First-principles data

Within PET-OMAD-S (machine-learned potential), Al₄BP₅ [R3m] is found to have a volume of the unit cell (hexagonal axes) of 559.7 Å³ and a number of formula units Z of 3.
Within DFT-r2SCAN, Zn₂NiGeO₅ [Cm] is found to have a volume of the unit cell (Z = 2) of 183.4 Å³.
Within DFT-r2SCAN, La₂PdCdSb₂O₂ [P4̄m2] is found to have a volume of the unit cell (8 atoms) of 177.0 Å³ and a volume per atom of 22.13 Å³.
Sr2ZnSbN [P21/m] was studied in r2SCAN+rVV10, where its volume of the unit cell equals 246.2 Å³ and its number of formula units Z equals 2.
Within MS2, Th₂Se₅ [Pbcn] is found to have a volume of the unit cell (Z = 4) of 672.6 Å³.
Within HSE06+D3, TlTiTaO₅ [Pnma] is found to have a volume of the unit cell of 470.1 Å³ and a number of atoms in the cell of 32.
Within DFT-PBEsol, MoIr₂Al [P4/mmm] is found to have a volume of the unit cell (Z = 1) of 55.95 Å³.
GaAlP₂ [P4̄m2] was studied in GFN1-xTB (tight binding), where its volume of the unit cell equals 87.69 Å³, its number of formula units Z equals 1 and its volume per atom equals 21.92 Å³.
LaLuO₃ [P3m1] was studied in SevenNet-0 (machine-learned potential), where its volume of the unit cell (5 atoms) equals 73.77 Å³.
CaSn₄Te₅ [I4/m] was studied in DFT-r2SCAN, where its volume of the unit cell (20 atoms) equals 653.0 Å³.
MgLa2 [P4/mmm] was studied in DFT-r2SCAN, where its volume of the unit cell equals 201.6 Å³ and its number of formula units Z equals 2.
Bi6NpO12 [R-3] was studied in DFT-r2SCAN, where its volume of the unit cell (hexagonal axes, 57 atoms) equals 927.4 Å³.